Simulation summary

formula	symmetry	case	method	remark	result
Hg2GeO4	C2/c	-	r2SCAN+rVV10	-	heat of formation -1.02 eV atom⁻¹
NaBeBN2	Ima2	-	r²SCAN	-	cell volume per atom 10.2 Å³/atom
Bi2Te3	R-3m	nanosheet, 1-layer	LDA	-	cleaving energy 0.30 J/m²
Mn5H2F8	P4_2/mnm	-	r2SCAN+U	the magnetic order is undecided	total magnetic moment per atom 0.00 μB per atom
Ba2Pt2Ge	Fdd2	-	PBE	-	crystal density 9.23 g/cm^3; E_coh per atom 4.49 eV atom⁻¹; density of states at the Fermi level 0.30 per eV per atom
GdFe6Sn6	P6/mmm	-	r²SCAN	-	cell volume per atom 17.7 Å³/atom
SbTeI	Pnma	-	an independent-particle absorption spectrum (r2SCAN+rVV10, shifted to HSE06's gap)	-	birefringence at a wavelength of 589 nm 1.348; 589 nm refractive index 4.73; computed offset of the absorption edge above E_g 0.26 eV
NiHPO4·H2O	Cc	-	r2SCAN+U+rVV10	-	total magnetic moment per atom 0.00 μB per atom
Cu3MoO6	P-1	-	r²SCAN	the magnetic order is undecided	largest atomic magnetic moment 0.58 μB; saturation magnetization 0.10 T
ZnTe with P impurities at 10^19.42 cm⁻³, grown at 1000 °C under conditions corresponding to 0.4 on a scale from anion-poor (0) to anion-rich (1)	-	-	HSE (33% exact exchange) defect energies in mass action	-	log10 of the hole concentration in cm⁻³ 19.42; log10 of the compensating charge concentration in cm⁻³ 16.87; supersaturation (μ − μ_sat) 0.00143 eV
CrSO4	C2/c	-	r2SCAN+U	-	crystal density 3.29 g/cm^3; energy relative to competing phases 130 meV/atom
ZrOS	P2_13	-	PBEsol	-	bulk modulus K 144 GPa
PdSnF8	Imm2	-	r²SCAN	-	cell volume per atom 12.9 Å³/atom
Tl3Sb	R-3c	-	r2SCAN with the coupling to phonons	-	electronic specific heat coefficient γ calculated with r2SCAN 9.05 mJ/(mol K²)
Ga4BiSb3	I4mm	-	LDA	-	electronic density of states near the Fermi level (within about 0.4 eV) 0.323 states/eV per atom; mixing energy relative to GaBi and GaSb in the P4/nmm structure 1.922 meV/atom
cubic perovskite SrRuO3	-	j: 0.3, double counting: following, kelvin: 600	PBEsol+DMFT at 600 K with J = 0.3 eV	-	smaller of the magnetic-ion shares of the valence and conduction band edge states in DMFT, taken as 0 when no gap exists or a wide band sets it 0.0 %
CsNa3I4	Pm-3m	-	PBEsol	-	average high-frequency dielectric constant 3.232; static refractive index n(0) averaged over directions 1.798; optical birefringence (extraordinary minus ordinary) 0.000
ScSiB	P-6m2	-	PBEsol, at 300 K with vibrations	-	atomic volume at 300 K with phonon contributions (PBEsol) 12.86 Å³/atom
KNbWO6	P1	-	r²SCAN	-	computed band gap 3.23 eV
MgZn2-type ScTc2	-	-	r²SCAN	-	shear elastic modulus 33 GPa; E 93 GPa
TiSiC2	P-4m2	-1.6% biaxial strain parallel to (110)	PBEsol	-	computed minimum direct band gap 0.450 eV
KSbBr2Cl2	P2/c	-	r2SCAN+rVV10	-	heat of formation -1.31 eV atom⁻¹
AgCoCl3	R-3c	-	r²SCAN	-	largest atomic magnetic moment 2.56 μB; saturation magnetization 0.00 T; energy by which FM order is favored over the best competing order -66 meV per magnetic atom
spinel Mg2GeO4	-	temperature: 300, bands: hse06, carriers: electrons, doping: 19	phonons at Γ and the response to a field (r2SCAN)	-	static dielectric constant used in AMSET 8.0; effective polar phonon frequency in energy units 83 meV